Simulation summary

formula	space group	method	result
barium strontium tantalum oxide Ba3SrTa2O9	P-3m1	r²SCAN	cell volume V (15 atoms) 233.1 Å³
ThFe2Al	Pmma	r²SCAN	cell volume V (8 atoms) 145.4 Å³; volume per atom 18.18 Å³
rock-salt SnSe	Fm-3m	r²SCAN	cell volume V 217.6 Å³; number of atoms in the cell 8
Ge1 Ni2 Si1	Pmc2_1	PBEsol	conventional cell volume 99.75 Å³; number of formula units Z 2; volume per atom 12.47 Å³
intermetallic La4Ru4AlGa	C2	HSE06	cell volume 439.7 Å³; number of formula units Z 2
Ga4 Sb2 Se1 Si1	I-42m	r2SCAN+rVV10	volume of the conventional unit cell 410.9 Å³; number of atoms in the cell 16; volume per atom 25.68 Å³
lanthanum yttrium silicide La3Y2Si5	Cmcm	r²SCAN	cell volume V (Z = 8) 1949 Å³; volume per atom 24.36 Å³
intermetallic NaAuBi	P4/nmm	r²SCAN	cell volume (6 atoms) 155.0 Å³
intermetallic Zr2Pd	Cmcm	r²SCAN	cell volume V (12 atoms) 239.6 Å³
hydroxyl topaz (Al2SiO4(OH)2)	Pnma	vdW-DF2	unit cell volume 379.7 Å³; number of formula units Z 4; volume per atom 8.630 Å³
thallium lithium indium chloride Tl2LiInCl6	P-3m1	PET-OMat-S (machine-learned potential)	unit-cell volume 288.7 Å³; number of formula units Z 1
ordered In0.25Ga0.75P0.5Sb0.5	P3m1	HSE06	volume of the unit cell 207.3 Å³; number of atoms in the cell 8; volume per atom 25.91 Å³